Within HSE06 + SOC, mobile electrons in monoclinic BaGa₂O₄ (barium gallate) in Cc, monoclinic is found to have a thermoelectric power (TEP) at 300 K with doping of 1e+18 per cubic centimetre of -373 μV K⁻¹, a thermoelectric power (TEP) at 300 K with doping of 1e+19 per cubic centimetre of -186 μV K⁻¹ and a thermoelectric power (TEP) at 300 K with doping of 1e+20 per cubic centimetre of -55 μV K⁻¹.
Within r²SCAN+U, CuAl2Si2O7F2 in Pnma is found to have an energy above the hull (EAH) of 0.0 meV per atom and a D_calc of 3.63 g/cc.
Within r²SCAN+rVV10, monoclinic C₁₃H₁₅NOS₂ in P2₁, monoclinic is found to have an energy above the hull (EAH) of 151 meV per atom, a cohesive energy per atom of 4.77 eV per atom and a D_calc of 1.44 g/cc.
Within r²SCAN, ScPdPtAg in Pmmm is found to have a DOS at the Fermi level of 0.15 per eV per atom.
Within GGA-PBEsol, tetragonal Ir₈Li₃HgGe₄ in I4/mmm, tetragonal is found to have a min. optical phonon freq. at Γ (imag. as negative) of 64.25 cm⁻¹.
Within GGA-PBEsol, a neutral interstitial F atom in orthorhombic MgCd₃Hg₄Te₈ in Pmm2, orthorhombic (32-atom simulation cell, with respect to the elemental phases) is found to have a defect formation enthalpy ΔH_f of -1.73 eV.
tetragonal K₂BeSnSe₄ in I4̄, tetragonal was studied in r²SCAN+rVV10, where its m_e* equals 0.48 m_0.
anatase-type ZrO2 in I41/amd was studied in HSE06, of the electrons alone, at long wavelengths, where its linear birefringence equals 0.027 and its refractive index equals 1.963. As measured, ZrO2 (baddeleyite, P21/c) has a size of the birefringence of 0.07 (single crystal, at 589 nm). As measured, ZrO2 (phase not stated) has a refractive index of 2.19.